{"formula": "Ti3Pt2Ga", "sg": "P4/mmm", "case": "neutral Ga vacancy, 24-atom cell, from the pure elements", "xc": "r2SCAN", "defect formation energy [eV]": 2.83}
{"formula": "orthorhombic GeOSe₂Sr", "sg": "P2₁2₁2₁", "xc": "r2SCAN", "elastic constant (C44) [GPa]": 22.8, "elastic constant (C55) [GPa]": 22.9, "elastic constant (C66) [GPa]": 16.5}
{"formula": "tetragonal Cd₂Hf₃Ru", "sg": "P4/mmm", "xc": "HSE06", "calculated band gap [eV]": 0.00}
{"formula": "Pm-3m Sr3SnO(100) on P6/mmm SrAg5(11-21)", "xc": "r2SCAN+rVV10", "work of separation [J/m²]": 1.54, "shortest distance across [Å]": 2.81, "contact potential [eV]": -0.20}
{"formula": "CrAsS4", "case": "sheet", "xc": "r2SCAN", "work function [eV]": 5.86}
{"formula": "cubic B₁₃Cs₃H₁₆", "sg": "P23", "xc": "HSE06", "calculated band gap [eV]": 6.15}
{"formula": "monoclinic CdCu₂GeSSe₃ (0 0 1)", "sg": "Cm", "case": "top layer half a plane of Cu, then 2 Se, from the bulk band edges", "xc": "HSE06", "surface electron affinity [eV]": 4.15}
{"formula": "trigonal AgGaP₂Se₆", "sg": "P-31c", "case": "O replacing Se", "xc": "r2SCAN+rVV10 with HSE06 band edges", "unpaired electrons (charge +1)": 1, "unpaired electrons (charge 0)": 0.00}
{"formula": "tetragonal Ag₅Zn₂", "sg": "I4/mmm", "xc": "r2SCAN", "volume [Å³/atom]": 16.3}
{"formula": "monoclinic Cu₂HgS₂SiTe₂ (1 0 0)", "sg": "C2", "xc": "HSE06, as a correction to r2SCAN+rVV10", "surface ionisation energy by HSE06 [eV]": 4.94, "surface electron affinity by HSE06 at the most stable face [eV]": 3.89}
{"formula": "rhombohedral Al₆O₁₂W", "sg": "R-3", "xc": "r2SCAN", "remark": "without LO-TO splitting", "top optical phonon [cm-1]": 901}
{"formula": "orthorhombic I₄Nb", "sg": "Cmc2₁", "case": "Nb vacancy", "xc": "HSE06", "remark": "further charges may be stable", "transition level above valence band (+1/-1) [eV]": 0.57, "transition level below conduction band (+1/-1) [eV]": 0.44}
{"formula": "orthorhombic BaSi2", "sg": "Pnma", "case": "+0.8% biaxial strain in the (010) plane", "xc": "r2SCAN", "remark": "doubtful", "static permittivity": 17.4}
{"formula": "Gd2Si0.375Ge0.625O5", "sg": "P21/c", "case": "random alloy", "xc": "r2SCAN", "mixing energy [meV/atom]": 4.0, "interaction parameter [eV per shared site]": 0.138, "net spin moment [μB/atom]": 0.00, "density [g/cm³]": 6.98, "volume above Vegard's law [%]": 0.1}
{"formula": "monoclinic AuCa₄Pd", "sg": "C2/c", "xc": "r2SCAN", "energy of formation [eV/atom]": -0.58}
{"formula": "ZrTe3", "sg": "P21/m", "xc": "r2SCAN+rVV10", "elastic constant (C44) [GPa]": 18.7, "elastic constant (C55) [GPa]": 7.6, "elastic constant (C66) [GPa]": 14.1, "elastic constant (C15) [GPa]": -2.8, "elastic constant (C25) [GPa]": 0.2, "elastic constant (C35) [GPa]": 0.2}
{"formula": "tetragonal SiTiY", "sg": "P4/nmm", "xc": "PBEsol", "lowest optical phonon at the zone centre (negative if imaginary) [cm⁻¹]": 128.9}
{"formula": "tetragonal Mo₅W₂", "sg": "I4/mmm", "xc": "PBEsol+DMFT", "largest lasting moment of a d shell in the paramagnet [μB]": 0.085, "largest instantaneous moment of a d shell [μB]": 1.749, "mass enhancement of the quasiparticles": 1.073}
{"formula": "C in place of Si at the interface of PdSi(001) on Si(111)", "case": "1.3×10¹⁴ per cm²", "xc": "HSE06", "remark": "another sort of site lies lower; an idealized interface; the same calculation in r2SCAN failed its lab check", "segregation energy (from the interior of Si) [eV]": -0.49, "segregation energy (from the interior of PdSi) [eV]": -2.44, "partition energy (inside PdSi less inside Si) [eV]": 1.94, "shift of the electron barrier (doped less clean) [eV]": 0.00}
{"formula": "amorphous Ho₂O₃/GaN", "xc": "r2SCAN with hybrid band edges", "remark": "a learned potential made the glass; 4f levels left out", "hole barrier [eV]": 1.206}
{"formula": "tetragonal BCFeLa", "sg": "P4/nmm", "xc": "r2SCAN", "field gradient Vzz (La) [×10²¹ V/m²]": 8.07, "field gradient's asymmetry (La)": 0.00, "quadrupole coupling size (La) [MHz]": 40.2, "highest NQR line (La) [MHz]": 8.62, "field gradient Vzz (Fe) [×10²¹ V/m²]": 7.05, "field gradient's asymmetry (Fe)": 0.00}
{"formula": "Ti2NbV2B6", "sg": "Cmmm", "xc": "r2SCAN", "electrons per atom (filled shells, Ti 3d)": 2.9, "band centre from the Fermi level (filled shells, Ti 3d) [eV]": -2.27, "electrons per atom (filled shells, Nb 4d)": 4.1, "band centre from the Fermi level (filled shells, Nb 4d) [eV]": -4.15, "electrons per atom (filled shells, V 3d)": 3.9, "band centre from the Fermi level (filled shells, V 3d) [eV]": -1.96}
{"formula": "BaSnF4", "sg": "Amm2", "xc": "r2SCAN", "energy above hull [meV/atom]": 79, "cohesive energy [eV/atom]": 4.73, "density [g/cm³]": 4.81, "formation energy with spin-orbit coupling [eV/atom]": -3.253, "experiment": "BaSnF4 (tetragonal, P4/nmm): density = 5.15 g/cm³ (X-ray density)"}
{"formula": "tetragonal MnNb₅Pt₄", "sg": "P4/mmm", "xc": "PET-OMat-S (machine-learned potential)", "shear modulus (Hill average) [GPa]": 50.23, "Young's modulus (Hill average) [GPa]": 139.7, "elastic constant C11 [GPa]": 369.7, "elastic constant C12 [GPa]": 100.2, "elastic constant C13 [GPa]": 161.2, "elastic constant C33 [GPa]": 335.4}